[r2SCAN+U] Cu2V2O7 (space group Pnma, orthorhombic), temperature: 300: share of the heat-carrying phonons' scattering that is by four-phonon collisions at 300 K by the Boltzmann equation in r2SCAN+U = 20.5 %, free path beyond which half of the heat is carried at 300 K by the Boltzmann equation in r2SCAN+U = 20.0 nm